First-principles data

## Sn2WO5 (P21/c)
TASK results
excess of the minimum direct energy gap over Eg (DFT, TASK functional): 0.02 eV

## O₂SnSr (C2/c, #15)
TASK results
excess of the minimum direct energy gap over Eg (DFT, TASK functional): 0.06 eV